DFT results

Be2CuScTe4 (I-42m)
functional: DFT-r2SCAN
hole eff. mass (directional harmonic avg.): 0.740 m0

Mg2ZnCdTe4 (Pm), (001) plane strained biaxially by -2.4%
functional: DFT-PBEsol
remark: without LO-TO splitting
maximum zone-center phonon frequency (no LO-TO splitting): 273 cm-1

YScV2O8 (I-4m2)
functional: DFT-r2SCAN
remark: signs depend on the cell's orientation
r13 (ionic): 3.73 pm/V
r51 (ionic): 1.28 pm/V

Ti3Mo3Sb2 (R32)
functional: DFT-r2SCAN
average Bader volume of Ti: 10.6 Å3
average Bader volume of Mo: 18.6 Å3
average Bader volume of Sb: 22.8 Å3

orthorhombic CaTiO3 (Pnma), (010) surface, ending in CaO over O, from the bulk band edges
functional: DFT-r2SCAN
surface ionization potential (IP): 4.43 eV

AuSnSb (P3m1), under 6 GPa
functional: PET-MAD-S 1.6 (machine-learned potential)
wavenumber of the lowest-lying optical phonon at the Brillouin zone centre (negative if imaginary): 94.43 cm-1

C10H20CaN2O8S2 (P-1)
functional: r2SCAN+rVV10
effective electron mass at 8° to the c direction: 3.0 m0
conduction-band effective mass 9° off the ac-plane normal: 7.9 m0
m_n* at 2° to the bc-plane normal: 17 m0

WFeNiIr (I-4m2)
functional: DFT-r2SCAN
saturation magnetization: 0.60 T
spin polarization at the Fermi level: -14 %

K4CeAc3S8 (R-3m)
functional: r2SCAN+rVV10
ΔE_f: -2.18 eV atom⁻¹

SrMg(CO3)2 (R-3c)
functional: DFT-r2SCAN
area-averaged γ of the equilibrium crystal shape (ECS): 0.53 J/m²
proportion of the equilibrium particle surface occupied by the dominant facet type: 80 %
flatness of the equilibrium crystal shape: 1.303
Wulff shape elongation: 1
Wadell sphericity of the Wulff polyhedron: 0.86
formation energy of a 5 nm nanoparticle: -2.274 eV atom⁻¹

BaHf4(PO4)6 (R-3)
functional: DFT-r2SCAN
mean net atomic charge of Ba from Bader analysis: 1.71 e
mean net atomic charge of Hf from Bader analysis: 2.86 e
mean net atomic charge of P from Bader analysis: 3.92 e
mean net atomic charge of O from Bader analysis: -1.53 e

MnRh3Zn3 (R-3m)
functional: DFT-r2SCAN
cell volume per atom: 14.9 Å3/atom

LaAgTeS (R-3m)
functional: r2SCAN+rVV10
formation energy relative to the convex hull: 14 meV/atom
E_coh per atom: 4.73 eV atom⁻¹
density: 6.09 g/cm^3
formation enthalpy with spin-orbit coupling: -1.477 eV atom⁻¹

RbGa3Cl8 (C2/m)
functional: r2SCAN+rVV10
mean net atomic charge of Rb from Bader analysis: 0.89 e
mean net atomic charge of Ga from Bader analysis: 1.37 e
mean net atomic charge of Cl from Bader analysis: -0.63 e

Ir(HF2)F4 (C2/m)
functional: r2SCAN+rVV10
formation energy relative to the convex hull: 29 meV/atom
E_coh per atom: 3.51 eV atom⁻¹
density: 5.25 g/cm^3
formation enthalpy with spin-orbit coupling: -1.634 eV atom⁻¹

Cu3TeS (P21/m)
functional: r2SCAN+rVV10
L*: 52
redness (a*): 0.00
CIE 1976 b* coordinate: -16
chroma in the CIE L*a*b* colour space: 16

SnPb3CGe3 (P3m1)
functional: DFT-HSE06
remark: without LO-TO splitting
maximum zone-center phonon frequency (no LO-TO splitting): 477 cm-1

Sc2CoCuIn4 (Amm2)
functional: DFT-r2SCAN
mean net atomic charge of Sc from Bader analysis: 1.50 e
mean net atomic charge of Co from Bader analysis: -0.85 e
mean net atomic charge of Cu from Bader analysis: -0.83 e
mean net atomic charge of In from Bader analysis: -0.33 e

Na2TiTeO6 (R-3), (11-20) surface, 5.4 Å film
functional: DFT (LDA)
calculated min. direct gap: 2.442 eV

FeCr2V3(PO4)6 (P1)
functional: r2SCAN+U
NN P–O separation: 1.50 angstrom
NN Fe–O separation: 1.90 angstrom
NN V–O separation: 1.91 angstrom
NN Cr–O separation: 2.03 angstrom

Ti3NbAl4 (Pm)
functional: r2SCAN+rVV10
cell volume per atom: 16.1 Å3/atom

SrGe(PO4)2 (C2/c)
functional: r2SCAN shifted to the HSE06 gap
long-wavelength limit of the optical refractive index n_∞: 1.65
high-frequency dielectric constant: 2.73
real part of the complex refractive index at 589 nm: 1.66
optical anisotropy Δn in the long-wavelength limit: 0.031
Δn at 589 nm: 0.032
Abbe number V_d: 77

Rb2NaAl6F21 (C2)
functional: DFT-r2SCAN
calculated min. direct gap: 8.22 eV

InGeSe3 (0001) (P-31m), outermost layer 3 Se, subsurface Ge
functional: r2SCAN+rVV10
work of cleavage: 17.6 meV/Å²
average surface stress (f_xx + f_yy)/2 (positive in tension): 0.0 N/m